{"compound": "MgCuO2", "space_group": "P-6m2", "method": "PBE", "volume of the unit cell (4 atoms) [Å³]": 44.88, "volume per atom [Å³]": 11.22}
{"compound": "LiFe6Ge6", "space_group": "P6/mmm", "method": "r2SCAN", "conventional cell volume [Å³]": 530.8, "number of formula units Z": 3}
{"compound": "CoAu₂AgIn₂", "space_group": "R3m, No. 160", "method": "PET-OMat-S (machine-learned potential)", "volume of the conventional unit cell (hexagonal axes, 18 atoms) [Å³]": 388.4}
{"compound": "TaMo₃S₇Se", "space_group": "Cm, No. 8", "method": "r²SCAN+D3(BJ)", "cell volume [Å³]": 445.0, "number of formula units Z": 2}
{"compound": "TlMo3Te3", "space_group": "P63/m", "method": "r²SCAN+rVV10", "unit-cell volume [Å³]": 361.3, "number of formula units Z": 2}
{"compound": "Ag2InGaSe4", "space_group": "I-4", "method": "r²SCAN+rVV10", "volume of the unit cell [Å³]": 416.2, "number of formula units Z": 2, "volume per atom [Å³]": 26.01}
{"compound": "TaZrCN", "space_group": "P4/mmm", "method": "PET-MAD-S 1.6 (machine-learned potential)", "cell volume [Å³]": 46.73, "number of atoms in the cell": 4}
{"compound": "CsAuTlIn₃", "space_group": "Cmcm, No. 63", "method": "r²SCAN+rVV10", "unit cell volume (24 atoms) [Å³]": 695.8}
{"compound": "Hf₂TiS₄Se₂", "space_group": "P3m1, No. 156", "method": "rVV10", "cell volume V (Z = 1) [Å³]": 204.9}
{"compound": "VTaGe", "space_group": "I4/mmm, No. 139", "method": "r²SCAN-L", "unit cell volume (Z = 4) [Å³]": 196.2}
{"compound": "PbHg₅S₄Se₂", "space_group": "P3m1, No. 156", "method": "PET-OMat-S (machine-learned potential)", "unit-cell volume (12 atoms) [Å³]": 354.5}
{"compound": "Ag₈Hg₁₆In₇TcSe₃₂", "space_group": "P1, No. 1", "method": "r²SCAN+rVV10", "unit cell volume (Z = 1) [Å³]": 1784}
{"compound": "LiZnI5", "space_group": "C2", "method": "r2SCAN", "unit-cell volume (Z = 2) [Å³]": 630.3}
{"compound": "Ti2Cr2AlC3", "space_group": "P63/mmc", "method": "r2SCAN", "unit-cell volume [Å³]": 176.0, "number of formula units Z": 2}
{"compound": "SrPbZr₂O₆", "space_group": "P4/mmm, No. 123", "method": "MACE-MPA-0+D3(BJ) (machine-learned potential)", "cell volume (Z = 1) [Å³]": 146.0}
{"compound": "Na₂Ag₄NbBiTe₈", "space_group": "Amm2, No. 38", "method": "PET-OMAD-S (machine-learned potential)", "volume of the unit cell (Z = 2) [Å³]": 1095, "volume per atom [Å³]": 34.23}